First-principles data

Compound	Space group	System	Theory	Result	experiment
Sr2Ag2Sn	P4/mbm	-	r2SCAN	plasma frequency 3.85 eV; vF,rms 6.35 ×10⁵ m/s; ρλ 22.3 ×10⁻¹⁶ Ω m²; ħω_p,min 2.88 eV; ħω_p (max) 5.29 eV; resistivity × MFP along the best axis 12.6 ×10⁻¹⁶ Ω m²	-
interface between Al(111) and Hf-terminated SrHfO₃(010)	-	-	r2SCAN+rVV10 with HSE06 band edges	n-type barrier height 1.96 eV	-
AgSn₄(PO₄)₆	P-1, No. 2	-	r2SCAN	bulk modulus 67 GPa	-
CaLaAgS₂Se	Cmcm, No. 63	constrained to the PbLaAgS₂Se lattice	HSE06	theoretical band gap 2.63 eV	-
Nb₃Fe₈Zn	R3m, No. 160	-	r2SCAN + spin-orbit coupling	upper bound on (BH)_max 258 kJ/m³; magnetization due to electron spin 1.14 T	-
Mg₂In₂Se₅	P-3m1, No. 164	-	r2SCAN+rVV10	average frequency weighted by the Mg partial VDOS 206 cm-1; average frequency weighted by the In partial VDOS 127 cm-1; average frequency weighted by the Se partial VDOS 137 cm-1	-
Rb₂SrIn	P4/mmm, No. 123	-	HISS+SOC	lowest optical phonon frequency at Γ (imaginary shown as negative) 27.12 cm-1	-
TiNi₁₅Zn₄	P4/mmm, No. 123	-	r2SCAN	average QTAIM charge of Ti 1.45 e; average QTAIM charge of Ni -0.18 e; average QTAIM charge of Zn 0.32 e	-
AcOBr	P4/nmm	holes	HSE06 + spin-orbit coupling	thermopower at 300 K for a doping level of 1e+18 cm⁻³ 486 μV/K; thermopower at 300 K for a doping level of 1e+19 cm⁻³ 295 μV/K; thermopower at 300 K for a doping level of 1e+20 cm⁻³ 146 μV/K; thermopower at 300 K for a doping level of 1e+21 cm⁻³ 83 μV/K	-
Rb₂Cd₂F₄BrCl	I4mm, No. 107	-	PET-MAD-S 1.6 (machine-learned potential)	G_VRH 6.77 GPa; isotropic Young's modulus in the Voigt–Reuss–Hill (VRH) scheme 18.73 GPa; maximum zone-centre phonon frequency ω_max of the modelled cell 425.8 cm-1; energy of mixing ΔE_mix (reference states: RbCdF₂Cl and RbCdF₂Br, both in space group P4mm) 2.759 meV per atom; Poisson's ratio (Hill) 0.383; polycrystalline longitudinal sound velocity 2.938 km s⁻¹	-
Fe5Ni5Si6	Amm2	double counting: fixed, bands: r2scan, kelvin: 600	r2SCAN+DMFT at 600 K with a fixed double counting, paramagnetic	PM-state E_gap (DMFT) 0.0 eV; largest screened local moment along one axis from paramagnetic DMFT 0.80 μ_B; largest instantaneous local magnetic moment along one axis from DMFT 1.85 μ_B	-
GaGeS₃	C2/m, No. 12	-	r2SCAN+rVV10	theoretical Eg (direct) 2.02 eV	-
MnTaMoO6	P42nm	-	r2SCAN+U	conduction-band effective mass 3.00 m_e	-
MoTe₂	P-6m2, No. 187	calculated at 300 K	r2SCAN+rVV10	median free path of the heat carriers 89 nm; median phonon group velocity (heat-carrying modes) 2.2 km s⁻¹; median heat-carrier lifetime 36 ps	-
NaBa2PuO6	Fm-3m	-	r2SCAN+U	formation energy from the elements -2.77 eV/atom	-
TaFe2Pd9	P4/mmm	-	r2SCAN	⟨V_Bader⟩(Ta) 12.6 Å³; ⟨V_Bader⟩(Fe) 11.1 Å³; ⟨V_Bader⟩(Pd) 15.7 Å³	-
BeSe	P4₂/mnm, No. 136	-2% axial strain in the [001] direction	r2SCAN	cell parameter a 6.306 Å; lattice constant c 3.596 Å; mass per unit volume 4.087 g/cm³; average nearest-neighbor distance ⟨dNN⟩ 2.197 Å; shortest center-to-vertex distance in the Se coordination polyhedron 2.197 Å; distance from selenium to the furthest atom in its first coordination sphere 2.264 Å	unstrained BeSe (sphalerite, F-43m): density = 4.315 g/cm³
Mo₂O₃N	P2₁, No. 4	-	r2SCAN	average volume per atom 11.1 A^3/atom	-
Al2Se5	C2/m	-2% uniaxial strain along [010]	r2SCAN+D3(BJ)	lowest optical phonon frequency at Γ (imaginary shown as negative) -33.20 cm-1	-
AgIn₃P₂Se₂	P-4m2, No. 115	C at the P position	DD-RSH-CAM	ε(-/0) − Ev 0.07 eV; Ec − ε(-/0) 1.09 eV	-
La₃Ni₂RhSn₃	P-62m, No. 189	-	r2SCAN	La 5d orbital occupancy per atom 2.3; occupied La 5d band center relative to the Fermi level -2.20 eV; La 4f orbital occupancy per atom 0.2; occupied La 4f band center relative to the Fermi level -1.38 eV; Ni 3d orbital occupancy per atom 8.9; occupied Ni 3d band center relative to the Fermi level -1.61 eV	-
Tb2NiRh2	Cmce	(011) surface, no spin	r2SCAN	work function φ 3.35 eV	-
V₂FeGa	F-43m, No. 216	-	r2SCAN	density of electronic states at εF 0.12 per eV per atom	-
CuMnS₂	P-4m2, No. 115	-	r2SCAN	absorption cross section per unit volume of a small sphere in water from 400 to 700 nm 7.2 μm²/μm³; absorption cross section per unit volume of a small sphere in water from 700 to 1350 nm 30 μm²/μm³	-